GaAl3Fe2 [Fd-3m]
functional: PBEsol
bulk modulus B: 150 GPa

film of B1 HoN(100) on cubic Cu3NbSe4(100)
functional: r²SCAN+rVV10
smallest cross-interface atomic separation: 1.86 Å

SrVO5P [C2/c]
functional: HSE06
computed band-gap energy: 2.32 eV

Mo2SeS3 [P-6m2]
functional: r²SCAN + SOC
remark: The undoped crystal's own electrons and holes change the coefficient by 10 μV/K or more up to 10¹⁹ per cm³ at 900 K, and the second set's often at heavier doping and lower temperature too. Those values hang on the gap, and on giving electrons and holes the same relaxation time. r2SCAN usually makes a gap too narrow
intrinsic a-axis conductivity per unit relaxation time (σ_a/τ) at T = 600 K: 0.0035 ×10¹⁸ per Ω m s
intrinsic a-axis conductivity per unit relaxation time (σ_a/τ) at T = 900 K: 0.091 ×10¹⁸ per Ω m s

IrAgS2 [P21/m]
functional: HSE06 + SOC
thermoelectric power of the undoped crystal at 900 K with density-of-states scattering: -797 μV/K

glassy Ta0.59Nb0.22Zr0.1Ga0.09O2.36
functional: r²SCAN+rVV10
remark: a learned potential made the glass; this method failed its lab check; its conductivities tend to be low
Allen–Feldman κ at 100 K: 0.376 W m⁻¹ K⁻¹
Allen–Feldman κ at 150 K: 0.506 W m⁻¹ K⁻¹
Allen–Feldman κ at 200 K: 0.597 W m⁻¹ K⁻¹
Allen–Feldman κ at 250 K: 0.663 W m⁻¹ K⁻¹
Allen–Feldman κ at 400 K: 0.775 W m⁻¹ K⁻¹
Allen–Feldman κ at 500 K: 0.813 W m⁻¹ K⁻¹

Sn4GaAlY4 [Pmmm], periodic 1/1 multilayer
functional: HSE06
electronic DOS in a window of about ±0.4 eV centered on the Fermi energy: 0.383 states/eV per atom

Pb2CdO2Cl2 [C2/m], (20-3) surface, ending in Cl over O, from the bulk band edges
functional: r²SCAN+rVV10
conduction band minimum below the vacuum level: 3.67 eV

AcNdK2O4 [P2/m]
functional: r2SCAN
remark: 4f levels left out
computed band-gap energy: 3.78 eV

glassy Al0.78Si0.22O1.61
functional: r²SCAN+rVV10
remark: a learned potential made the glass
average Z*(Al): 2.80 e
average Z*(O): -1.79 e
average Z*(Si): 3.15 e

CrInMgO4 [P4122], at 300 kelvin
functional: r²SCAN+U
lattice thermal conductivity κ_L of an individual 100 nm crystallite along the a axis: 7.1 W m⁻¹ K⁻¹
lattice thermal conductivity along the b axis within a single 100 nm grain: 7.1 W m⁻¹ K⁻¹
c-axis κ_ph within one 100 nm crystallite: 7.6 W m⁻¹ K⁻¹

V4CaO9 [P4/n]
functional: r²SCAN+U
effective mass of electrons: 13.00 mₑ

InSc4 [I4/mmm]
functional: r2SCAN
average In Bader charge: -1.50 e

C12H4F4Cl2Se2 [P-1], uniaxial [010] strain of -0.5%
functional: rVV10
E(ε) − E(0): 0.074 meV per atom
applied uniaxial stress (σ > 0 for tension): -0.401 GPa

CdZnTe2 [P-4m2], (100) surface, ending in CdTe over ZnTe, from the bulk band edges
functional: r²SCAN+rVV10
conduction band minimum below the vacuum level: 3.97 eV

VNbSr2O6 [I4/m]
functional: r²SCAN+U
minimum niobium–oxygen bond distance d_min: 1.98 Å
minimum vanadium–oxygen bond distance d_min: 1.98 Å
minimum strontium–oxygen bond distance d_min: 2.63 Å

In3Se4 [R-3m]
functional: rVV10
electronic DOS in a window of about ±0.2 eV centered on the Fermi energy: 0.188 states/eV per atom

OsCs2O5 [Fmm2]
functional: r²SCAN+rVV10
cesium 5p occupation number per atom: 5.9
occupied Cs 5p band center relative to the valence band maximum: -6.28 eV
osmium 5d occupation number per atom: 4.6
occupied Os 5d band center relative to the valence band maximum: -5.51 eV
oxygen 2p occupation number per atom: 4.8
occupied O 2p band center relative to the valence band maximum: -2.22 eV

C18H12BeN2O2S2 [Aea2]
functional: r²SCAN+rVV10 shifted to the HSE06 gap
n (E ∥ a, λ = 589 nm): 2.02
RI at 589 nm (along b): 2.16
refractive index along the c axis at 589 nm: 1.94

InAu3Li6 [P21/m]
functional: r2SCAN
bulk modulus B: 44 GPa

SnNb3B2 [P63/mmc]
functional: r2SCAN
electronic density of states at the Fermi level N(E_F): 0.29 per eV per atom

NpY3Tl4Se8 [R-3m]
functional: r²SCAN+rVV10
300 K effective density of valence-band states N_V: 5e+19 cm⁻³
splitting between the top valence band and the next same-spin band: 0.00 eV
energy separation between the spin-up and spin-down valence-band maxima: 0.26 eV

GaCu4Y2Ge3 [P-4m2]
functional: r2SCAN
⟨V_Bader⟩(Y): 15.6 Å³
⟨V_Bader⟩(Cu): 14.9 Å³
⟨V_Bader⟩(Ga): 16.5 Å³
⟨V_Bader⟩(Ge): 19.6 Å³

InZnYCa [F-43m]
functional: r2SCAN
intensity reflection coefficient at 450 nm: 61 %
intensity reflection coefficient at 550 nm: 56 %
intensity reflection coefficient at 633 nm: 51 %
intensity reflection coefficient at 650 nm: 50 %